Task: estimate the r2SCAN result for NiCuAl2 (space group Fm-3m).
Answer: unscreened Drude plasma energy 7.26 eV, ħω of the lowest plasmon 17.32 eV, fraction of incident sunlight absorbed by an opaque specimen 36 %, visible transmittance T_vis at a film thickness of 10 nm 16 % and average interband contribution to Im(ε) in the 800–2500 nm range 3.8

Task: estimate the r2SCAN result for Cu₂Rh₄Y₂B (space group I4/mmm).
Answer: unscreened Drude plasma energy 3.94 eV, smallest eigenvalue of the unscreened plasma frequency tensor 3.02 eV, ħω of the lowest plasmon 12.38 eV, fraction of incident sunlight absorbed by an opaque specimen 46 %, visible transmittance T_vis at a film thickness of 10 nm 21 % and energy width ΔE of the hyperbolic window 0.00 eV

Q: What does r2SCAN give for V4Mo5 (space group C2/m)?
A: The unscreened Drude plasma energy is 5.91 eV, the smallest eigenvalue of the unscreened plasma frequency tensor is 5.68 eV, the ħω of the lowest plasmon is 11.17 eV, the plasmonic quality factor −ε_1/ε_2 at 633 nm is 0.05, the fraction of incident sunlight absorbed by an opaque specimen is 33 % and the visible transmittance T_vis at a film thickness of 10 nm is 14 %.

Q: What does r2SCAN give for ScPd3Au2 (space group Cmmm)?
A: The unscreened Drude plasma energy is 4.94 eV, the smallest eigenvalue of the unscreened plasma frequency tensor is 3.72 eV, the ħω of the lowest plasmon is 20.93 eV, the fraction of incident sunlight absorbed by an opaque specimen is 44 %, the visible transmittance T_vis at a film thickness of 10 nm is 21 % and the energy width ΔE of the hyperbolic window is 0.00 eV.

Q: What does r2SCAN give for IrPdCuSn (space group F-43m)?
A: The unscreened Drude plasma energy is 6.17 eV, the ħω of the lowest plasmon is 13.81 eV, the plasmonic quality factor −ε_1/ε_2 at 633 nm is 0.30, the fraction of incident sunlight absorbed by an opaque specimen is 38 %, the visible transmittance T_vis at a film thickness of 10 nm is 33 % and the average interband contribution to Im(ε) in the 800–2500 nm range is 22.

Q: What does r2SCAN give for Y2PtGa3 (space group Cm)?
A: The unscreened Drude plasma energy is 3.42 eV, the smallest eigenvalue of the unscreened plasma frequency tensor is 2.79 eV, the ħω of the lowest plasmon is 14.15 eV, the plasmonic quality factor −ε_1/ε_2 at 633 nm is 0.08, the fraction of incident sunlight absorbed by an opaque specimen is 45 % and the visible transmittance T_vis at a film thickness of 10 nm is 27 %.

Q: What does r2SCAN give for In₇Au₃La (space group R3̄c)?
A: The unscreened Drude plasma energy is 3.44 eV, the smallest eigenvalue of the unscreened plasma frequency tensor is 2.16 eV, the ħω of the lowest plasmon is 11.08 eV, the plasmonic quality factor −ε_1/ε_2 at 633 nm is 0.40, the fraction of incident sunlight absorbed by an opaque specimen is 31 % and the visible transmittance T_vis at a film thickness of 10 nm is 15 %.

Task: estimate the r2SCAN result for In₃AuRh₂Mg₃ (space group P6̄2m).
Answer: unscreened Drude plasma energy 4.51 eV, smallest eigenvalue of the unscreened plasma frequency tensor 4.05 eV, ħω of the lowest plasmon 11.99 eV, plasmonic quality factor −ε_1/ε_2 at 633 nm 0.11, fraction of incident sunlight absorbed by an opaque specimen 39 % and visible transmittance T_vis at a film thickness of 10 nm 31 %

Task: estimate the r2SCAN result for Au4In3Sn (space group I4/mmm).
Answer: unscreened Drude plasma energy 8.49 eV, ħω of the lowest plasmon 9.76 eV, plasmonic quality factor −ε_1/ε_2 at 633 nm 1.4, fraction of incident sunlight absorbed by an opaque specimen 15 %, visible transmittance T_vis at a film thickness of 10 nm 17 % and energy width ΔE of the hyperbolic window 0.00 eV

Q: What does r2SCAN give for IrRhSc₂ (space group P4/mmm)?
A: The unscreened Drude plasma energy is 4.19 eV, the ħω of the lowest plasmon is 11.35 eV, the plasmonic quality factor −ε_1/ε_2 at 633 nm is 0.73, the fraction of incident sunlight absorbed by an opaque specimen is 39 %, the visible transmittance T_vis at a film thickness of 10 nm is 44 % and the energy width ΔE of the hyperbolic window is 0.00 eV.

Task: estimate the r2SCAN result for Ni₃Fe₄Si (space group Immm).
Answer: unscreened Drude plasma energy 5.19 eV, smallest eigenvalue of the unscreened plasma frequency tensor 4.61 eV, ħω of the lowest plasmon 17.77 eV, plasmonic quality factor −ε_1/ε_2 at 633 nm 0.19, fraction of incident sunlight absorbed by an opaque specimen 37 % and visible transmittance T_vis at a film thickness of 10 nm 21 %

Q: What does r2SCAN give for Hf4C2BiSe (space group P-6m2)?
A: The unscreened Drude plasma energy is 4.58 eV, the smallest eigenvalue of the unscreened plasma frequency tensor is 2.68 eV, the ħω of the lowest plasmon is 19.61 eV, the plasmonic quality factor −ε_1/ε_2 at 633 nm is 0.03, the fraction of incident sunlight absorbed by an opaque specimen is 44 % and the visible transmittance T_vis at a film thickness of 10 nm is 30 %.

Q: What does r2SCAN give for NdIrGe2 (space group Immm)?
A: The unscreened Drude plasma energy is 3.12 eV, the smallest eigenvalue of the unscreened plasma frequency tensor is 2.21 eV, the ħω of the lowest plasmon is 16.68 eV, the fraction of incident sunlight absorbed by an opaque specimen is 51 %, the visible transmittance T_vis at a film thickness of 10 nm is 30 % and the energy width ΔE of the hyperbolic window is 0.00 eV.

Q: What does r2SCAN give for NiTi (space group Pnma)?
A: The unscreened Drude plasma energy is 2.22 eV, the smallest eigenvalue of the unscreened plasma frequency tensor is 1.92 eV, the ħω of the lowest plasmon is 16.07 eV, the fraction of incident sunlight absorbed by an opaque specimen is 42 %, the visible transmittance T_vis at a film thickness of 10 nm is 20 % and the energy width ΔE of the hyperbolic window is 0.00 eV.

Task: estimate the r2SCAN result for In₄Ag₃PdSr₂ (space group P4̄m2).
Answer: unscreened Drude plasma energy 5.20 eV, smallest eigenvalue of the unscreened plasma frequency tensor 3.70 eV, ħω of the lowest plasmon 9.63 eV, plasmonic quality factor −ε_1/ε_2 at 633 nm 1.5, fraction of incident sunlight absorbed by an opaque specimen 27 % and visible transmittance T_vis at a film thickness of 10 nm 41 %

Task: estimate the r2SCAN result for CoMoNb₆ (space group I4/mmm).
Answer: unscreened Drude plasma energy 5.61 eV, smallest eigenvalue of the unscreened plasma frequency tensor 4.48 eV, ħω of the lowest plasmon 11.52 eV, plasmonic quality factor −ε_1/ε_2 at 633 nm 0.25, fraction of incident sunlight absorbed by an opaque specimen 32 % and visible transmittance T_vis at a film thickness of 10 nm 15 %

Q: What does r2SCAN give for Pd₄LaSrSi₄ (space group P4/mmm)?
A: The unscreened Drude plasma energy is 4.84 eV, the smallest eigenvalue of the unscreened plasma frequency tensor is 4.64 eV, the ħω of the lowest plasmon is 14.15 eV, the plasmonic quality factor −ε_1/ε_2 at 633 nm is 0.74, the fraction of incident sunlight absorbed by an opaque specimen is 39 % and the visible transmittance T_vis at a film thickness of 10 nm is 51 %.

Task: estimate the r2SCAN+rVV10 result for SbTe2Se6 (space group C2/m).
Answer: unscreened Drude plasma energy 2.00 eV, smallest eigenvalue of the unscreened plasma frequency tensor 1.57 eV, ħω of the lowest plasmon 7.60 eV, threshold photon energy ħω_ib for interband absorption 0.33 eV, fraction of incident sunlight absorbed by an opaque specimen 53 % and visible transmittance T_vis at a film thickness of 10 nm 18 %

Q: What does r2SCAN give for AlHf₃CN (space group P3̄m1)?
A: The unscreened Drude plasma energy is 3.08 eV, the smallest eigenvalue of the unscreened plasma frequency tensor is 1.86 eV, the ħω of the lowest plasmon is 17.87 eV, the fraction of incident sunlight absorbed by an opaque specimen is 46 %, the visible transmittance T_vis at a film thickness of 10 nm is 22 % and the energy width ΔE of the hyperbolic window is 0.00 eV.

Q: What does r2SCAN give for Al₁₂AgY₄ (space group Im3̄m)?
A: The unscreened Drude plasma energy is 3.58 eV, the ħω of the lowest plasmon is 14.55 eV, the plasmonic quality factor −ε_1/ε_2 at 633 nm is 0.08, the fraction of incident sunlight absorbed by an opaque specimen is 36 %, the visible transmittance T_vis at a film thickness of 10 nm is 16 % and the average interband contribution to Im(ε) in the 800–2500 nm range is 44.

Task: estimate the r2SCAN result for InGd₂Ge₂ (space group P4/mbm).
Answer: unscreened Drude plasma energy 3.02 eV, ħω of the lowest plasmon 14.24 eV, fraction of incident sunlight absorbed by an opaque specimen 46 %, visible transmittance T_vis at a film thickness of 10 nm 21 %, energy width ΔE of the hyperbolic window 0.00 eV and average interband contribution to Im(ε) in the 800–2500 nm range 29

Task: estimate the r2SCAN result for Y3Pd2PtSn3 (space group P-62m).
Answer: unscreened Drude plasma energy 2.77 eV, smallest eigenvalue of the unscreened plasma frequency tensor 2.22 eV, ħω of the lowest plasmon 14.12 eV, fraction of incident sunlight absorbed by an opaque specimen 48 %, visible transmittance T_vis at a film thickness of 10 nm 28 % and energy width ΔE of the hyperbolic window 0.00 eV

Task: estimate the r2SCAN result for Zn₄CuRh₃ (space group I4/mmm).
Answer: unscreened Drude plasma energy 5.41 eV, smallest eigenvalue of the unscreened plasma frequency tensor 4.91 eV, ħω of the lowest plasmon 13.44 eV, plasmonic quality factor −ε_1/ε_2 at 633 nm 0.26, fraction of incident sunlight absorbed by an opaque specimen 40 % and visible transmittance T_vis at a film thickness of 10 nm 27 %

Task: estimate the r2SCAN result for Ga₂AuSc₂ (space group P4/mbm).
Answer: unscreened Drude plasma energy 3.25 eV, smallest eigenvalue of the unscreened plasma frequency tensor 2.94 eV, ħω of the lowest plasmon 13.84 eV, fraction of incident sunlight absorbed by an opaque specimen 46 %, visible transmittance T_vis at a film thickness of 10 nm 24 % and energy width ΔE of the hyperbolic window 0.00 eV